Task: estimate the DFT-r2SCAN result for Mg2GeTe4 [I-42m, #121].
Answer: theoretical lowest direct bandgap 1.671 eV

Task: estimate the DFT-PBEsol result for MgCd2HgS4 [P3m1, #156] (remark: without LO-TO splitting).
Answer: highest Γ-point phonon frequency 351 cm-1

Task: estimate the r2SCAN+rVV10 shifted to the HSE06 gap result for In4SeS3 [Pmn2_1, #31].
Answer: RI (long-wavelength limit) 2.60, high-frequency relative permittivity 6.75, n at 589 nm 3.15, long-wavelength refractive-index anisotropy 0.171, birefringence at 589 nm 0.834 and absorption threshold for vertical transitions at α = 1 μm⁻¹ 1.95 eV

Task: estimate the DFT-r2SCAN result for Zn4OS3 [P-43m, #215] (remark: signs depend on the cell's orientation).
Answer: d14 (SHG) 0.93 pm/V

Q: What does DFT-r2SCAN give for Ta3Nb3Pt2 [R32, #155]?
A: The volume per atom is 17.3 Å³ per atom.

Task: estimate the DFT-r2SCAN result for Ba2Mg5Zn5 [Pmmm].
Answer: average Bader volume of Ba 30.0 Å³, average Bader volume of Mg 13.0 Å³ and average Bader volume of Zn 32.7 Å³

Q: What does DFT-r2SCAN give for stannite Cu2MnGeTe4?
A: The net spin moment is 0.00 μ_B/atom.

Task: estimate the MACE-MPA-0 (machine-learned potential) result for Hf2Ti2Si3 [C2/m].
Answer: volume per atom 16.5 Å³ per atom

Task: estimate the DFT-r2SCAN result for CaPt5Si2 [I4/mmm, #139].
Answer: formation energy per atom -0.67 eV per atom

Task: estimate the DFT-r2SCAN result for Sr2AgZn7 [P-4m2, #115].
Answer: worst-axis resistivity scaling figure of merit ρ0 × λ 20.8 ×10⁻¹⁶ Ω m²

Q: What does DFT-r2SCAN give for Ca2LaScS4 [P2/m]?
A: The interband contribution to ε2 at 3 eV is 0.72 and the interband contribution to ε2 at 5 eV is 5.0.

Q: What does r2SCAN+SOC give for Zn2CrN3 [Cmc21]?
A: The m_orb(Cr) for M ∥ b is -0.011 μB and the orbital contribution to the Cr magnetic moment with spins oriented along the c axis is -0.012 μB.

Q: What does DFT-r2SCAN give for ZrNi4Pd [F-43m, #216]?
A: The net spin moment is 0.21 μ_B/atom.

Task: estimate the r2SCAN+rVV10 result for RbSnICl2 [P2_1/m, #11].
Answer: electron effective mass 0.33 m_0

Q: What does r2SCAN+rVV10 give for the tetragonal FePt(001)/double perovskite Ca3WO6(010) interface?
A: The minimum atom–atom distance between film and substrate is 1.89 Å and the dipole potential step across the interface is 0.85 eV.

Q: What does r2SCAN+U give for Y2MnSnO6 [R3]?
A: The root mean square atomic displacement (Y, ∥ c, 298 K) is 0.076 Å, the r.m.s. amplitude of thermal vibration of Y transverse to the c-axis at T = 298 K is 0.068 Å, the root mean square atomic displacement (Mn, ∥ c, 298 K) is 0.086 Å, the r.m.s. amplitude of thermal vibration of Mn transverse to the c-axis at T = 298 K is 0.076 Å, the root mean square atomic displacement (Sn, ∥ c, 298 K) is 0.066 Å and the r.m.s. amplitude of thermal vibration of Sn transverse to the c-axis at T = 298 K is 0.060 Å.

Task: estimate the r2SCAN+rVV10 result for RbAg2YCl6 [R3, #146].
Answer: electron effective mass 0.44 m_0

Task: estimate the DFT-r2SCAN result for the (011) LiY6Ni2 surface [Immm, #71].
Answer: WF 2.96 eV

Task: estimate the PBEsol+DMFT result for MnV2S4 [P-1, #2] (constrained to the MnCr2S4 lattice).
Answer: largest lasting magnetic moment of any d shell in the paramagnetic regime 4.281 μB and largest unscreened (instantaneous) d-shell local moment 4.376 μB

Q: What does DFT (LDA) give for an atomically thin sheet of SnAt2?
A: The theoretical lowest direct bandgap is 2.040 eV.

Task: estimate the DFT-r2SCAN result for strontium pyroborate [P2_1/c, #14].
Answer: r.m.s. amplitude of vibration of strontium parallel to the a axis at 298 K 0.085 Å, Sr rms displacement from equilibrium along b, ⟨u_b²⟩^(1/2), at 298 K 0.087 Å, root mean square atomic displacement (Sr, ∥ c, 298 K) 0.091 Å, r.m.s. amplitude of vibration of boron parallel to the a axis at 298 K 0.091 Å, B rms displacement from equilibrium along b, ⟨u_b²⟩^(1/2), at 298 K 0.081 Å and root mean square atomic displacement (B, ∥ c, 298 K) 0.087 Å

Q: What does DFT-r2SCAN give for Nb3SiC [Cmcm, #63]?
A: The formation energy per atom is -0.71 eV per atom.

Q: What does rMS-RPBEl give for MgBi2O6 [C2/m]?
A: The formation energy per atom is -0.91 eV per atom.

Q: What does DFT-r2SCAN give for Ca4RhZn3 [Pmm2, #25]?
A: The shortest Rh–Zn distance is 2.50 Å, the nearest-neighbour Zn–Zn distance is 2.54 Å, the shortest Ca–Rh distance is 2.95 Å and the shortest Ca–Zn distance is 3.03 Å.